- Sc2In2BN5 (R3m, #160): PBEsol volume of the unit cell (hexagonal axes) 317.4 Å³, number of formula units Z 3
- TeSe (C2, #5): PBE+D3 unit cell volume 355.3 Å³, number of formula units Z 6
- YAg (R-3m): LDA volume of the unit cell (hexagonal axes) 132.0 Å³, number of formula units Z 3
- Pd3Al5 (Pmmm, #47): MS-PBEl unit cell volume (8 atoms) 117.5 Å³
- ScTiB4 (P6/mmm, #191): r²SCAN unit-cell volume (6 atoms) 55.44 Å³
- Sr4NiAg (Pmc21, #26): r²SCAN unit cell volume 457.4 Å³, number of formula units Z 2
- L21 ScPt2Sn: r²SCAN volume of the conventional unit cell (16 atoms) 283.5 Å³
- HfZrTi2Al3 (Amm2, #38): r²SCAN unit cell volume (14 atoms) 248.4 Å³, volume per atom 17.75 Å³
- Ce2Rh4Pt2B (P4/mmm, #123): r²SCAN cell volume (Z = 1) 143.4 Å³
- B2 CoFe (Pm-3m, #221): PBEsol volume of the unit cell (Z = 1) 21.91 Å³, volume per atom 10.95 Å³
- VFe4AlSi2 (R-3m, #166): r²SCAN+rVV10 unit cell volume (hexagonal axes, 24 atoms) 254.6 Å³, volume per atom 10.61 Å³
- LiTaSiO5 (P21/c, #14): r²SCAN unit cell volume (32 atoms) 382.1 Å³